First-principles data

In experiments on CaB2O4 (calciborite, Pccn), the density is 2.89 g/cm³ (calculated from X-ray cell). r2SCAN gives calcium metaborate (C2/c) a mass density of 2.72 g/cm³, a formation energy ΔEcp relative to the most competing phases of 23 meV/atom and a cohesion energy of 6.60 eV atom⁻¹.